Calculated properties

When cubic Mn<sub>2</sub>CoCd in F-43m, #216 is calculated with PBEsol+SOC (remark: not the ground state), the magnetic moment is 7.14 μB/formula unit.

We ran r2SCAN on monoclinic Nb<sub>2</sub>Pd<sub>5</sub>Pt<sub>5</sub> in C2/m, #12 and found that its total magnetic moment is 0.00 μB per formula unit.

We ran r2SCAN on CdZn2S3 in C2221 and found that its magnetic moment per formula unit is 0.00 μB.

We ran r2SCAN on Li2NiAl4 in Cmcm and found that its net magnetic moment is 0.00 μB/formula unit.

We ran r2SCAN+U on triclinic Mg<sub>4</sub>Ti<sub>7</sub>O<sub>13</sub>(BO<sub>3</sub>) in P1, #1 (remark: the magnetic order is undecided) and found that its magnetic moment is 3.00 μB/formula unit.

When Mn5NiSn2N2 in I4/mmm is calculated with HSE06 (remark: doubtful; another spin order may be lower), the net magnetic moment is 18.20 μB/formula unit.

When monoclinic Li<sub>3</sub>Fe<sub>2</sub>CoO<sub>6</sub> in C2/m, #12 is calculated with r2SCAN, the total spin moment is 0.00 μB/formula unit.

When cubic NiPS in P2<sub>1</sub>3, #198 is calculated with r2SCAN, the magnetic moment is 0.53 μB/formula unit.